Computed values

| formula | symmetry | theory | result |
|---|---|---|---|
| Ba<sub>3</sub>Ru<sub>2</sub>O<sub>7</sub> | I4/mmm, no. 139 | PBEsol | volume of the unit cell 339.4 Å³; number of atoms in the cell 24 |
| CrSb3S8 | R-3m | r²SCAN+rVV10 | volume of the unit cell (hexagonal axes, Z = 3) 799.6 Å³; volume per atom 22.21 Å³ |
| L10 PdAu | P4/mmm, no. 123 | SevenNet-l3i5 (machine-learned potential) | volume of the unit cell 33.47 Å³; number of atoms in the cell 2 |
| zircon-type ScPO4 | I41/amd | PBE | volume of the unit cell (Z = 4) 258.0 Å³ |